First-principles data

PdNi₆Au₂In₃ [No. 156]
functional: DFT-PBEsol
cell volume V (12 atoms): 171.5 Å³

LiAgAl₂S₄ [No. 82]
functional: rSCAN
cell volume (Z = 2): 328.1 Å³
volume per atom: 20.51 Å³

SbBP₂ [No. 156]
functional: DFT (LDA)
unit cell volume (4 atoms): 67.63 Å³

In2AlGaB2P6 [P1]
functional: DFT (r2SCAN)
unit cell volume (12 atoms): 223.3 Å³

TlMgInCl₆ [No. 149]
functional: DFT (LDA)
cell volume: 240.1 Å³
number of formula units Z: 1

Mg₃STe₂ [No. 164]
functional: DFT-PBEsol
volume of the conventional unit cell: 137.1 Å³
number of formula units Z: 1

Mo₄CrAs₄ [No. 87]
functional: DFT-PBEsol
volume of the conventional unit cell (Z = 2): 289.1 Å³
volume per atom: 16.06 Å³

ordered ZnSnP₀.₅As₁.₅ [No. 5]
functional: r2SCAN+D3(BJ)
unit cell volume (16 atoms): 387.3 Å³

CaIr4Sn2Sb10 [P1]
functional: DFT (r2SCAN)
volume of the conventional unit cell: 410.7 Å³
number of atoms in the cell: 17
volume per atom: 24.16 Å³

VReSi₄ [No. 65]
functional: DFT (r2SCAN)
conventional cell volume (12 atoms): 152.0 Å³

AgHg₂GaTe₄ [No. 121]
functional: PBEsol+D3(BJ)
volume of the unit cell (Z = 2): 504.2 Å³
volume per atom: 31.51 Å³

NaVO₂(OH)₂ [No. 43]
functional: DFT (r2SCAN)
conventional cell volume (Z = 8): 703.4 Å³